Compound  Symmetry  Functional  Result
HfIrLiSn  F-43m  DFT-PBEsol  volume of the unit cell 261.3 Å³; number of atoms in the cell 16
CsCl-type LaP  -  DFT-PBEsol  unit cell volume 46.35 Å³; number of atoms in the cell 2
S6Sb3Sc  R-3  SOGGA  unit cell volume (hexagonal axes, Z = 6) 1468 Å³
CaFH  F-43m  DFT-PBEsol  cell volume 157.3 Å³; number of atoms in the cell 12
Al4CoCuNi2  Pmmm  DFT-PBEsol  unit-cell volume (8 atoms) 95.02 Å³
Cu2Te3Zr  C2/m  r2SCAN+rVV10  unit cell volume 595.9 Å³; number of atoms in the cell 24; volume per atom 24.83 Å³
K5Pa3Se8  R-3m  r2SCAN+rVV10  volume of the unit cell (hexagonal axes, 48 atoms) 1471 Å³
CaSb4  P21/c  DFT-PBEsol  unit cell volume (10 atoms) 349.2 Å³